orthorhombic PdF4(100) grown on orthorhombic LaGaO3(110)
functional: r2SCAN+rVV10
shortest interatomic distance across the interface: 1.90 angstrom

LiGeBS4 (space group I-4)
functional: r2SCAN shifted to the HSE06 gap
photon energy at which the direct absorption coefficient reaches 1 μm⁻¹: 4.13 eV
calculated absorption onset energy minus bandgap: 0.45 eV
photon energy at which the direct absorption coefficient reaches 10 μm⁻¹: 4.27 eV
α at 589 nm (direct transitions only): 0.00 per μm
limiting efficiency of a 0.5-micrometre-thick solar cell based on the direct absorption spectrum: 0.0 %

MgPt8 (space group I4/mmm)
functional: EAM (force field)
bulk modulus K: 240 GPa

Sr2CaZnN (space group P4/mmm)
functional: r2SCAN+rVV10
dip position in the reflection spectrum: 630 nm
reflectance at the dip minimum: 20 %

Ag2In2Te3S (space group C2), N_S
functional: r2SCAN+rVV10 with HSE06 band edges
acceptor level (0/-) above Ev: 0.04 eV
acceptor level (0/-) below Ec: 1.02 eV

trinickel boride (Ni3B) (space group I-4)
functional: DFT-r2SCAN
ε2^inter(0.5 eV): 125
ε2^inter(0.75 eV): 85
ε2^inter(1 eV): 55
ε2^inter(1.25 eV): 36
ε2^inter(1.5 eV): 25
ε2^inter(2 eV): 16

La3Ni3Bi (space group Cmcm)
functional: r2SCAN+rVV10
average energy of a set of vacancies: 1.23 eV

AgBSe2 (space group P-1)
functional: r2SCAN+rVV10
vibrational Helmholtz energy A_vib at 50 K: 42 meV atom⁻¹
vibrational Helmholtz energy A_vib at 100 K: 36 meV atom⁻¹
vibrational Helmholtz energy A_vib at 200 K: 13 meV atom⁻¹
vibrational Helmholtz energy A_vib at 298 K: -20 meV atom⁻¹
vibrational Helmholtz energy A_vib at 600 K: -160 meV atom⁻¹
vibrational Helmholtz energy A_vib at 1000 K: -403 meV atom⁻¹

orthorhombic MoO3(100) grown on rock-salt MgO(100)
functional: r2SCAN+rVV10 with HSE06 band edges
VBM of MoO3 relative to MgO: -1.49 eV
CBM of MoO3 relative to MgO: -4.97 eV

Ba2GaSbO (space group P21/m)
functional: r2SCAN with spin–orbit coupling
remark: The undoped crystal's own electrons and holes change the coefficient by 10 μV/K or more up to 10¹⁹ per cm³ at 600 K and up to 10²⁰ at 900 K, and the second set's often at heavier doping and lower temperature too. Those values, of which some even have their sign reversed, hang on the gap, and on giving electrons and holes the same relaxation time. r2SCAN usually makes a gap too narrow. HSE06 gives these bands a gap of 0.51 eV
relaxation-time-normalized conductivity at 300 K (undoped, third-highest principal value): 0.00098 ×10¹⁸ per Ω m s
relaxation-time-normalized conductivity at 600 K (undoped, third-highest principal value): 0.071 ×10¹⁸ per Ω m s
relaxation-time-normalized conductivity at 900 K (undoped, third-highest principal value): 0.35 ×10¹⁸ per Ω m s

ScNb2Ga2 (space group P4/mbm)
functional: DFT-r2SCAN
elastic stiffness constant C11: 254 GPa
elastic stiffness constant C12: 63.2 GPa
elastic stiffness constant C13: 102 GPa
elastic stiffness constant C33: 213 GPa
elastic stiffness constant C44: 116 GPa
elastic stiffness constant C66: 86.8 GPa

GeSiAsP (space group P3m1)
functional: r2SCAN+rVV10
electron band mass: 0.36 mₑ

ThCuPO (space group P4/nmm), free holes
functional: r2SCAN with spin–orbit coupling
remark: The undoped crystal's own electrons and holes change the coefficient by 10 μV/K or more up to 10²⁰ per cm³ at 300 K, up to 10²⁰ at 600 K and up to 10²⁰ at 900 K, and the second set's often at heavier doping and lower temperature too. Those values, of which some even have their sign reversed, hang on the overlap, and on giving electrons and holes the same relaxation time. r2SCAN can close a real gap
S at carrier concentration 1e+18 cm⁻³ and T = 900 K: 3 μV K⁻¹
S at carrier concentration 1e+19 cm⁻³ and T = 900 K: 7 μV K⁻¹
S at carrier concentration 1e+20 cm⁻³ and T = 900 K: 37 μV K⁻¹
S at carrier concentration 1e+21 cm⁻³ and T = 900 K: 61 μV K⁻¹

Al0.5625Ga0.4375As0.9375Sb0.0625/Ga0.75In0.25As heterojunction, pseudomorphic on InP(001)
functional: HSE06 with spin–orbit coupling
CBM of Ga0.75In0.25As relative to Al0.5625Ga0.4375As0.9375Sb0.0625: -0.672 eV
VBM of Al0.5625Ga0.4375As0.9375Sb0.0625 relative to Ga0.75In0.25As: -0.165 eV
calculated energy gap of Al0.5625Ga0.4375As0.9375Sb0.0625: 1.445 eV
calculated energy gap of Ga0.75In0.25As: 0.609 eV

CdTiTeO6 (space group P-31c)
functional: DFT-r2SCAN
mh* (ab plane): 2.2 mₑ
c-axis hole mass mh,c: 1.9 mₑ

La4Pt2Au5 (space group P2/m)
functional: DFT-r2SCAN
average Bader volume of La: 21.3 Å3
average Bader volume of Pt: 24.4 Å3
average Bader volume of Au: 27.6 Å3

vanadium(III) chloride (VCl3) (space group P-1)
functional: r2SCAN+U+rVV10
electron effective mass along an axis tilted 4 degrees from [10−1]: 6.6 mₑ
me* at 16° from the (010) plane normal: 20 mₑ
electron effective mass along an axis tilted 4 degrees from [111]: 46 mₑ

YbHgSn (space group P63mc), Va_Hg[0], Hg-rich growth conditions
functional: DFT-r2SCAN
unrelaxed E_form: 0.91 eV
change in total magnetic moment: 0.0 μB

calcium tantalum oxynitride (CaTaO2N) (space group Pmc21)
functional: DFT-r2SCAN
root mean square displacement (RMSD) of tantalum atoms along a single axis at 0 K: 2.7 pm
root mean square displacement (RMSD) of tantalum atoms along a single axis at 300 K: 5.5 pm

interface between Sc2Pt and c-BN(110)
functional: DFT-r2SCAN
interfacial energy: 1.74 J m-2

ferric chloride (FeCl3) (space group P312)
functional: r2SCAN+U+rVV10 and HSE06
remark: signs depend on the cell's orientation
piezoelectric matrix element e14 (stress-charge form): 0.00 C/m2
piezoelectric matrix element e22 (stress-charge form): 0.00 C/m2

MgPd5S (space group P4/mmm)
functional: DFT-r2SCAN
bandwidth of hyperbolic dispersion: 0.00 eV
avg. Im ε_inter for λ from 800 to 2500 nm: 40

ordered RuSn0.5Si0.5 (space group P4/mmm)
functional: DFT-r2SCAN
density of states at the Fermi level with spin-orbit coupling: 0.28 per eV per atom

TaFeCoIn (space group F-43m)
functional: DFT-r2SCAN
calculated band gap: 0.0 eV